formula; space group; theory; result
ScGa2AlN4; P-42m; GGA-PBEsol; "unit cell volume 94.69 Å³; number of atoms in the cell 8"
Cs2Rb2OBr2; I4/mmm; GGA-PBEsol; cell volume (Z = 2) 530.9 Å³
Ta4W5; I4/mmm; HSE06; "unit cell volume 299.8 Å³; number of atoms in the cell 18; volume per atom 16.65 Å³"
BeZn4Se5; I-4; r²SCAN; volume of the conventional unit cell (20 atoms) 429.9 Å³
LaYGaZn; F-43m; PET-OMAD-S (machine-learned potential); "volume of the unit cell 376.7 Å³; number of formula units Z 4; volume per atom 23.54 Å³"
SnGe3; Imm2; GFN1-xTB (tight binding); "unit-cell volume 417.8 Å³; number of formula units Z 4; volume per atom 26.11 Å³"
LaRh2GeP; I4mm; GGA-PBEsol; "cell volume V 171.4 Å³; number of formula units Z 2"
CaTi2Ga4; I4/mmm; GGA-PBEsol; "unit-cell volume (14 atoms) 241.9 Å³; volume per atom 17.28 Å³"
Cr5NiTe8; P2/m; GGA-PBEsol; unit cell volume (14 atoms) 308.2 Å³
tausonite (SrTiO3); -; GGA-PBEsol; "unit cell volume 59.13 Å³; number of formula units Z 1"
TlAg3Cl2F6; C2/m; r²SCAN; "volume of the conventional unit cell (24 atoms) 417.1 Å³; volume per atom 17.38 Å³"
Rb2MoBr6; P4/mnc; r²SCAN+U+rVV10; "unit-cell volume 574.0 Å³; number of formula units Z 2"
NaNbO3; Pm-3m; GGA-PBE; unit-cell volume (5 atoms) 62.75 Å³
ordered AlP0.25As0.75; Amm2; GFN1-xTB (tight binding); "unit cell volume 344.6 Å³; number of atoms in the cell 16"
PbInBrF2; P21/m; r²SCAN+rVV10; volume of the conventional unit cell (Z = 2) 242.7 Å³
CoGe; Pnma; GGA-PBEsol; "unit cell volume 101.4 Å³; number of atoms in the cell 8"
Au2InGaTe4; I-42m; OFR2; "unit cell volume 495.6 Å³; number of formula units Z 2"
Ti3Ni2Zn; P4/mmm; r²SCAN; volume of the conventional unit cell (Z = 1) 84.84 Å³
Pt2Zn; Fd-3m; PET-OMAD-S (machine-learned potential); "volume of the conventional unit cell (24 atoms) 390.8 Å³; volume per atom 16.28 Å³"
ErMnC2; Amm2; r²SCAN; "cell volume V 98.72 Å³; number of formula units Z 2"
GeSi3O8; P3; SevenNet-l3i5 (machine-learned potential); "cell volume V 200.2 Å³; number of formula units Z 1; volume per atom 16.68 Å³"
LiCaCuZrF8; I-4; HSE06; "cell volume V 295.7 Å³; number of formula units Z 2"
BaSrPd4Bi4; C2/m; PET-OMAD-S (machine-learned potential); "unit cell volume (20 atoms) 513.8 Å³; volume per atom 25.69 Å³"
Ga3PNSb; Imm2; PET-OMat-S (machine-learned potential); unit cell volume (Z = 2) 239.8 Å³
chalcopyrite CuGaS2; -; r²SCAN; "unit cell volume 297.4 Å³; number of atoms in the cell 16; volume per atom 18.59 Å³"
BaIr2B2; I4/mmm; r²SCAN; "conventional cell volume (10 atoms) 178.1 Å³; volume per atom 17.81 Å³"
Li2RuGe; F-43m; GGA-PBEsol; volume of the unit cell (Z = 4) 202.4 Å³
Rb2Na; P-3m1; GGA-PBEsol; volume of the conventional unit cell (6 atoms) 403.5 Å³
GaAl2BP4; Amm2; PET-OMAD-S (machine-learned potential); "conventional cell volume 287.4 Å³; number of atoms in the cell 16"
MnFe4Co2Ni3; P4mm; GGA-PBE; "cell volume V 111.2 Å³; number of formula units Z 1; volume per atom 11.12 Å³"
Sb2O3; Fd-3m; r²SCAN+D3(BJ); unit cell volume (80 atoms) 1352 Å³
BaSrLi2S2F2; P4mm; vdW-DF2; "unit cell volume (8 atoms) 158.2 Å³; volume per atom 19.77 Å³"